r2SCAN meta-GGA run on MgAgNaF4 (space group Imma, No. 74) finished: electron effective mass me* along the b direction = 0.60 m₀, electron effective mass along [001] = 0.66 m₀, me*[100] = 0.68 m₀
r2SCAN meta-GGA run on Ba4GeN4 (space group P-1, No. 2) finished: electron effective mass along a direction 28° from [1−11] = 0.86 m₀, electron effective mass along a direction 2° from [11−1] = 1.0 m₀, electron effective mass along a direction 19° from [011] = 1.4 m₀
r2SCAN meta-GGA run on HfAgGe2O7 (space group C2, No. 5) finished: electron m* at 3° relative to the a axis = 4.9 m₀, me* at 3° from the ab-plane normal = 16 m₀, electron effective mass me* along the b direction = 16 m₀
r2SCAN+rVV10 run on Ba6P3N (space group R-3, No. 148) finished: electron mass m* in the basal (ab) plane = 0.35 m₀, electron effective mass along [001] = 0.37 m₀
r2SCAN meta-GGA run on Cr2YLiO8 (space group I-4m2, No. 119) finished: electron mass m* in the basal (ab) plane = 1.3 m₀, electron effective mass along [001] = 1.2 m₀
r2SCAN+rVV10 run on NdBiI6 (space group C2) finished: electron effective mass along a direction 5° from [101] = 0.56 m₀, electron effective mass me* along the b direction = 1.8 m₀, electron effective mass along a direction 3° from [10−1] = 2.6 m₀
r2SCAN+rVV10 run on Y3Ag3TiSe8 (space group R-3m) finished: electron mass m* in the basal (ab) plane = 1.6 m₀, electron effective mass along [001] = 2.9 m₀
r2SCAN meta-GGA run on MgZr(PO4)2·4H2O (space group P-1) finished: electron effective mass along a direction 18° from [1−10] = 1.3 m₀, electron effective mass along a direction 13° from [110] = 1.6 m₀
r2SCAN+U run on MnAgF4 (space group I41md, No. 109) finished: electron mass m* in the basal (ab) plane = 2.9 m₀, electron effective mass along [001] = 4.4 m₀
r2SCAN+U run on NiCuGe2O6 (space group C2/c, No. 15) finished: electron effective mass along [001] = 3.6 m₀, electron effective mass me* along the b direction = 20 m₀, conduction-band effective mass along the bc-plane normal = 46 m₀
r2SCAN meta-GGA run on Na2BaMgP2O8 (space group P-3, No. 147) finished: electron mass m* in the basal (ab) plane = 0.48 m₀, electron effective mass along [001] = 0.47 m₀
r2SCAN meta-GGA run on ZrGe2O6 (space group C2/c, No. 15) finished: me* at 29° from the ab-plane normal = 0.52 m₀, electron m* at 29° relative to the a axis = 0.68 m₀, electron effective mass me* along the b direction = 4.7 m₀